Within DFT (r2SCAN), Ni3CoO6 (R-3) is found to have a cell volume (hexagonal axes) of 529.8 Å³ and a number of atoms in the cell of 60.
Within DFT (r2SCAN), PdGe (F-43m) is found to have a cell volume (8 atoms) of 173.3 Å³.
Within r2SCAN+rVV10, NiCo3S4 (R-3m) is found to have a cell volume (hexagonal axes) of 345.4 Å³ and a number of formula units Z of 3.
CsKScBiTe4 (P2/m) was studied in mBEEF, where its cell volume equals 300.8 Å³, its number of atoms in the cell equals 8 and its volume per atom equals 37.60 Å³.
Cs2LuGaO4 (P63mc) was studied in r2SCANh, where its cell volume equals 362.6 Å³ and its number of atoms in the cell equals 16.
Within DFT (r2SCAN), Mn5Ni6Si (Immm) is found to have a cell volume of 290.1 Å³ and a number of formula units Z of 2.
In3GaSb4 (P3m1) was studied in DFT-PBEsol, where its cell volume equals 265.0 Å³ and its number of formula units Z equals 1.
Within DFT (LDA), Li2AuSn (F-43m) is found to have a cell volume of 257.4 Å³ and a number of atoms in the cell of 16.
ordered CsI0.5Br0.5 (P4/mmm) was studied in DFT-PBE, where its cell volume (4 atoms) equals 187.9 Å³.
Within DFT (r2SCAN), RbKCu4Cl4I2 (Pm) is found to have a cell volume of 315.7 Å³, a number of formula units Z of 1 and a volume per atom of 26.31 Å³.
Within DFT (LDA), Ir3Ni (P-6m2) is found to have a cell volume (4 atoms) of 52.78 Å³ and a volume per atom of 13.19 Å³.
LiGaO2 (R-3m) was studied in DFT (r2SCAN), where its cell volume (hexagonal axes) equals 129.8 Å³ and its number of formula units Z equals 3.
Within DFT-PBEsol, TiPd3Zn4 (P4/mmm) is found to have a cell volume (8 atoms) of 112.4 Å³ and a volume per atom of 14.05 Å³.
Ca5YPd6 (Cmmm) was studied in DFT (r2SCAN), where its cell volume equals 516.5 Å³, its number of atoms in the cell equals 24 and its volume per atom equals 21.52 Å³.
BeZnSe2 (R-3m) was studied in DFT (r2SCAN), where its cell volume (hexagonal axes) equals 201.7 Å³ and its number of atoms in the cell equals 12.
BaSrCdPBi (Cmc21) was studied in DFT (r2SCAN), where its cell volume equals 658.5 Å³ and its number of atoms in the cell equals 20.